Calculated properties

With GFN1-xTB (tight binding), we obtain for Zr2S (P63/mmc) a volume of the unit cell of 148.7 Å³ and a number of atoms in the cell of 6. Calculations on Mn5 S8 (C2/m, No. 12) with PBEsol yield a unit cell volume of 378.7 Å³ and a number of atoms in the cell of 26. With r2SCAN, we obtain for VRhGe (F-43m) a cell volume of 191.0 Å³ and a number of atoms in the cell of 12. Calculations on O6 Tl1 U1 V1 (P2₁/c, No. 14) with r2SCAN yield a cell volume V (36 atoms) of 587.2 Å³ and a volume per atom of 16.31 Å³. With LDA, we obtain for stannite Cu₂CdSnSe₄ a unit cell volume of 371.5 Å³, a number of formula units Z of 2 and a volume per atom of 23.22 Å³. Calculations on Ge1 S4 Sc2 (I4̄m2, No. 119) with PBEsol yield a unit cell volume of 278.3 Å³, a number of atoms in the cell of 14 and a volume per atom of 19.88 Å³. With PBEsol, we obtain for Ba1 La2 Se5 Zn1 (I4/mcm, No. 140) a volume of the unit cell of 944.7 Å³, a number of atoms in the cell of 36 and a volume per atom of 26.24 Å³. Calculations on Mo2 Rh1 (I4/mmm, No. 139) with r2SCAN yield a volume of the conventional unit cell of 89.76 Å³ and a number of atoms in the cell of 6. Calculations on C1 Fe1 Hf3 (Cmcm, No. 63) with r2SCAN yield a conventional cell volume of 328.2 Å³ and a number of formula units Z of 4. Calculations on Ge2 La1 Pd2 (I4/mmm, No. 139) with PBE yield a volume of the unit cell (10 atoms) of 201.0 Å³. With r²SCAN+rVV10, we obtain for defect chalcopyrite CdGa₂Se₄ (I4̄, No. 82) a unit-cell volume of 357.1 Å³, a number of formula units Z of 2 and a volume per atom of 25.51 Å³. Calculations on Rh2BiAsS2 (P21) with PET-OMat-S (machine-learned potential) yield a unit-cell volume of 220.6 Å³ and a number of formula units Z of 2. Calculations on Lu2 Nb1 O8 Ta1 (I4̄m2, No. 119) with PBEsol yield a unit cell volume (24 atoms) of 335.3 Å³. With r2SCAN, we obtain for Ta5 Zn18 (P3̄m1, No. 164) a unit cell volume of 348.7 Å³ and a number of formula units Z of 1. With PBEsol, we obtain for Ag2 Au1 In1 (Imm2, No. 44) a cell volume (Z = 4) of 284.3 Å³. With r2SCAN, we obtain for GdGa18B5N24 (P1) a cell volume V (48 atoms) of 515.5 Å³.